First-principles data

- La2Zn2GeSn (space group No. 38): DFT-r2SCAN unit cell volume 297.8 Å³, number of formula units Z 2
- YScAu2Ga2 intermetallic (space group No. 12): DFT-PBEsol unit cell volume (12 atoms) 228.6 Å³, volume per atom 19.05 Å³
- molybdenum disulphide (space group No. 187): r²SCAN+D4 volume of the unit cell (Z = 1) 59.52 Å³
- platinum germanide (Pt2Ge) (space group No. 139): r²SCAN+rVV10 conventional cell volume (6 atoms) 98.58 Å³, volume per atom 16.43 Å³